{"compound": "MgZn7S8", "space_group": "I-42m", "method": "PET-OMat-S+D3(BJ) (machine-learned potential)", "volume of the conventional unit cell [Å³]": 633.5, "number of atoms in the cell": 32}
{"compound": "Al3N2As", "space_group": "I-4m2", "method": "DFT-PBEsol", "volume of the conventional unit cell [Å³]": 164.2, "number of atoms in the cell": 12, "volume per atom [Å³]": 13.68}
{"compound": "ordered Mg0.5Cd0.5Se", "space_group": "P-3m1", "method": "r2SCAN-L", "volume of the conventional unit cell (12 atoms) [Å³]": 263.3, "volume per atom [Å³]": 21.94}
{"compound": "Cu2InAlS4", "space_group": "I-4", "method": "DFT-HSE06", "volume of the conventional unit cell [Å³]": 321.1, "number of atoms in the cell": 16}